Calculated properties

With PET-MAD-S 1.6 (machine-learned potential), we obtain for Ta2NbC3 (space group Immm) a unit cell volume of 134.0 Å³ and a number of atoms in the cell of 12.
With AM05, we obtain for Li3AgAl4O8 (space group R-3m) a unit cell volume (hexagonal axes, 48 atoms) of 488.9 Å³.